Computed values

Within r2SCAN+D3(BJ), CaNaSb in F-43m, No. 216 is found to have a cell volume of 391.4 Å³, a number of atoms in the cell of 12 and a volume per atom of 32.62 Å³.